First-principles data

We ran DFT (PBEsol) on NbTeSe (No. 44) and found that its volume per atom is 25.8 Å^3/atom.
We ran r2SCAN meta-GGA on NdNi2As2 (P4/nmm) and found that its critical temperature Tc (Coulomb pseudopotential μ* = 0.10, 4f moments excluded) is 1.4 K and its critical temperature Tc (Coulomb pseudopotential μ* = 0.16, 4f moments excluded) is 0.41 K.
We ran r2SCAN meta-GGA on ZrHfCSi (No. 123) and found that its ΔHf is -0.50 eV atom⁻¹.
We ran r2SCAN+U on CoMgTeO6 (No. 163) and found that its Mg-projected mean phonon frequency is 267 1/cm, its Co-projected mean phonon frequency is 347 1/cm, its Te-projected mean phonon frequency is 243 1/cm and its O-projected mean phonon frequency is 488 1/cm.
When Li2OHAt (No. 62) is calculated with r2SCAN meta-GGA, the r2SCAN Eg w/o SOC is 3.95 eV.
We ran HISS on Al11FeLa (No. 2) and found that its density of states within about 0.4 eV of the Fermi energy is 0.347 states/eV per atom.
When N on Se's site in beta-Ga2Se3 (Cc) (site 4a at 0.16 0.08 0.38, in the growth that favours it most) is calculated with r2SCAN with HSE06 band edges (remark: further charges may be stable), the energy of defect formation with the Fermi level at the gap centre is 1.78 eV.
We ran r2SCAN+rVV10 on Pd2Te3 (P63/mmc) (no spin) and found that its volume per atom is 23.1 Å^3/atom.